Simulation summary

Task: estimate the r²SCAN+U result for cubic UNiBa2O6 in Fm-3m, No. 225 (calculated at 300 K).
Answer: median phonon mean free path for heat conduction 8.9 nm, κ-weighted median phonon speed 2.6 km s⁻¹ and median phonon lifetime (heat-carrying modes) 5.0 ps

Q: What does r2SCAN meta-GGA give for Hf substituting for Ta (Hf_Ta) in orthorhombic V2TaSi6 in C222, No. 21 (substitution level 1/4)?
A: The density of states N(E) averaged over approximately EF ± 0.4 eV is 0.366 states/eV per atom.

Task: estimate the r²SCAN+U result for monoclinic MoV2F8 in C2/m, No. 12.
Answer: Mo quadrupolar coupling constant CQ (absolute value) 1.92 MHz and Mo NQR frequency ν_NQR (highest line) 0.562 MHz

Q: What does DFT-LDA give for ScAg5 in F-43m?
A: The formation enthalpy is -0.08 eV/atom.

Task: estimate the r2SCAN meta-GGA result for tetragonal Fe2UGe2 in I4/mmm, No. 139.
Answer: computed Eg (with SOC) 0.00 eV
As measured, it has a band gap of 0 eV (ThCr2Si2 type, a metal, no gap).

Task: estimate the r2SCAN meta-GGA result for hexagonal PtYAs in P63/mmc, No. 194.
Answer: αa (300 K) 9.1 ×10⁻⁶ K⁻¹, αb (300 K) 9.1 ×10⁻⁶ K⁻¹ and coefficient of thermal expansion (CTE) in the c direction at 300 K 14.2 ×10⁻⁶ K⁻¹

Task: estimate the r²SCAN+rVV10 result for trigonal MgAgBr3 in P-31m, No. 162.
Answer: E_hull 41 meV per atom, cohesive energy of the solid 3.05 eV/atom and crystal density 4.69 g/cm^3

Task: estimate the r2SCAN meta-GGA result for cubic ZnRhYLa in F-43m, No. 216.
Answer: number of electrons in occupied 4d states per Rh atom 8.4, occupied Rh 4d band center relative to the Fermi level -2.26 eV, number of electrons in occupied 3d states per Zn atom 9.9 and occupied Zn 3d band center relative to the Fermi level -7.48 eV

Q: What does HSE06 hybrid DFT give for rhombohedral ZrTl3Sb3S8 in R-3m, No. 166?
A: The computed band gap Eg is 0.87 eV.

Task: estimate the r2SCAN meta-GGA result for Mn3Ge in Pm-3n (on the lattice of Mo3Ge).
Answer: density of states N(E) averaged over approximately EF ± 0.2 eV 0.545 states/eV per atom, spin polarization near the Fermi level -49.80 %, G_Hill 45.62 GPa, polycrystalline Young's modulus (Hill) 115.5 GPa, elastic constant C11 189.1 GPa and elastic constant C12 28.76 GPa

Q: What does DFT (PBEsol) give for tetragonal Al2SrTe4 in P4/nbm, No. 125 ((110) biaxial strain, ε = -1%) (remark: doubtful)?
A: The εs is 11.7.

Task: estimate the r2SCAN meta-GGA result for the (1 0 1) surface of tetragonal ordered Mg1.5Zn0.5Au in P4/mmm, No. 123 (9.4-Å-thick slab).
Answer: mean nearest-neighbour (NN) spacing 2.738 angstrom, separation of the film's two opposite outermost atomic planes 8.059 angstrom and smallest interatomic separation 2.665 angstrom

Q: What does r2SCAN meta-GGA give for V2Fe3Pt4 in C2/m?
A: The bulk modulus B is 203 GPa.

Task: estimate the r²SCAN with HSE06 band edges result for Ge substituting for As (Ge_As) in monoclinic Ba3As2P4O16 in C2/c, No. 15 (growth conditions most conducive to defect formation).
Answer: E_form at the VBM (q = 0) 2.22 eV and E_form at the VBM (q = -1) 4.41 eV

Q: What does r2SCAN meta-GGA give for a W3Al electrode on ZrO2 (remark: a learned potential made the glass)?
A: The work function of the separated electrode is 4.18 eV and the unrelaxed work of separation is 2.59 J m-2.

Q: What does rev-vdW-DF2 give for orthorhombic tin selenide in Pnma, No. 62 (uniaxially strained by +1.5% along [001])?
A: The CBM effective mass is 0.17 m0.